Y2SeS2 in Immm, no. 71
functional: r2SCAN+rVV10
phonon cut-off frequency ν_max: 372 cm^-1
maximum ω_LO(Γ): 372 cm^-1
average phonon frequency: 180 cm^-1
Debye temperature from the mean phonon frequency: 345 K
largest gap in the phonon spectrum: 0 cm^-1
zero-point energy: 33.4 meV atom⁻¹

Ti3Ta2C4 in C2/m, no. 12
functional: r²SCAN
phonon cut-off frequency ν_max: 721 cm^-1
average phonon frequency: 406 cm^-1
Debye temperature from the mean phonon frequency: 779 K
largest gap in the phonon spectrum: 129 cm^-1
zero-point energy: 75.6 meV atom⁻¹
constant-volume specific heat (Cv, 298 K): 0.290 kJ/(kg K)

Ni(BF4)F in C2/c, no. 15
functional: r2SCAN+U
phonon cut-off frequency ν_max: 1169 cm^-1
maximum ω_LO(Γ): 1169 cm^-1
average phonon frequency: 413 cm^-1
Debye temperature from the mean phonon frequency: 793 K
largest gap in the phonon spectrum: 196 cm^-1
zero-point energy: 76.9 meV atom⁻¹

AgZnIrF6 in P-31c, no. 163
functional: r²SCAN
phonon cut-off frequency ν_max: 527 cm^-1
average phonon frequency: 256 cm^-1
Debye temperature from the mean phonon frequency: 492 K
largest gap in the phonon spectrum: 49 cm^-1
zero-point energy: 47.7 meV atom⁻¹
constant-volume specific heat (Cv, 298 K): 0.400 kJ/(kg K)

SrCa2SbN in P4/mmm, no. 123
functional: r²SCAN
phonon cut-off frequency ν_max: 471 cm^-1
maximum ω_LO(Γ): 418 cm^-1
average phonon frequency: 182 cm^-1
Debye temperature from the mean phonon frequency: 349 K
largest gap in the phonon spectrum: 0 cm^-1
zero-point energy: 33.9 meV atom⁻¹

ThB4O8 in C2/c, no. 15
functional: r²SCAN
phonon cut-off frequency ν_max: 1273 cm^-1
maximum ω_LO(Γ): 1273 cm^-1
average phonon frequency: 631 cm^-1
Debye temperature from the mean phonon frequency: 1211 K
largest gap in the phonon spectrum: 0 cm^-1
zero-point energy: 117.4 meV atom⁻¹

Ca2Mg(BO3)2 in C2/m, no. 12
functional: r²SCAN
phonon cut-off frequency ν_max: 1440 cm^-1
maximum ω_LO(Γ): 1440 cm^-1
average phonon frequency: 496 cm^-1
Debye temperature from the mean phonon frequency: 952 K
largest gap in the phonon spectrum: 230 cm^-1
zero-point energy: 92.3 meV atom⁻¹

TlCuSe in P4/nmm
functional: r2SCAN+rVV10
remark: may be too low, without LO-TO splitting
phonon cut-off frequency ν_max: 174 cm^-1

Gd11Y5O24 in C2
functional: r²SCAN
phonon cut-off frequency ν_max: 587 cm^-1
maximum ω_LO(Γ): 581 cm^-1
average phonon frequency: 297 cm^-1
Debye temperature from the mean phonon frequency: 570 K
largest gap in the phonon spectrum: 40 cm^-1
zero-point energy: 55.3 meV atom⁻¹

spinel Y2MgTe4
functional: r2SCAN+rVV10
phonon cut-off frequency ν_max: 256 cm^-1
maximum ω_LO(Γ): 256 cm^-1
average phonon frequency: 123 cm^-1
Debye temperature from the mean phonon frequency: 236 K
largest gap in the phonon spectrum: 25 cm^-1
zero-point energy: 22.9 meV atom⁻¹

Cu2FeSiSe4 in I-42m
functional: r²SCAN
phonon cut-off frequency ν_max: 407 cm^-1
maximum ω_LO(Γ): 407 cm^-1
average phonon frequency: 175 cm^-1
Debye temperature from the mean phonon frequency: 337 K
largest gap in the phonon spectrum: 145 cm^-1
zero-point energy: 32.6 meV atom⁻¹

Ti2Si in I4/mcm
functional: r²SCAN
phonon cut-off frequency ν_max: 453 cm^-1
average phonon frequency: 269 cm^-1
Debye temperature from the mean phonon frequency: 517 K
largest gap in the phonon spectrum: 0 cm^-1
zero-point energy: 50.1 meV atom⁻¹
constant-volume specific heat (Cv, 298 K): 0.521 kJ/(kg K)

Ni2MnTi3(PO4)6 in R3, no. 146
functional: r2SCAN+U
phonon cut-off frequency ν_max: 1278 cm^-1
maximum ω_LO(Γ): 1278 cm^-1
average phonon frequency: 491 cm^-1
Debye temperature from the mean phonon frequency: 941 K
largest gap in the phonon spectrum: 209 cm^-1
zero-point energy: 91.3 meV atom⁻¹

Zr3O in P6322, no. 182
functional: r²SCAN
phonon cut-off frequency ν_max: 434 cm^-1
average phonon frequency: 225 cm^-1
Debye temperature from the mean phonon frequency: 432 K
largest gap in the phonon spectrum: 121 cm^-1
zero-point energy: 41.8 meV atom⁻¹
constant-volume specific heat (Cv, 298 K): 0.307 kJ/(kg K)

Ba2Fe2OSe2F2 in I4/mmm
functional: r²SCAN
phonon cut-off frequency ν_max: 412 cm^-1
average phonon frequency: 171 cm^-1
Debye temperature from the mean phonon frequency: 328 K
largest gap in the phonon spectrum: 14 cm^-1
zero-point energy: 31.8 meV atom⁻¹
constant-volume specific heat (Cv, 298 K): 0.351 kJ/(kg K)

orthorhombic NdCoO3 in Pnma, no. 62
functional: r2SCAN+U
phonon cut-off frequency ν_max: 706 cm^-1
average phonon frequency: 358 cm^-1
Debye temperature from the mean phonon frequency: 686 K
largest gap in the phonon spectrum: 59 cm^-1
zero-point energy: 66.5 meV atom⁻¹
constant-volume specific heat (Cv, 298 K): 0.380 kJ/(kg K)